DFT results

Within r2SCAN, alpha-O7V2Zn2 is found to have a shortest center-to-vertex distance in the V coordination polyhedron of 1.666 Å and a longest V bond length in the first coordination shell of 1.774 Å.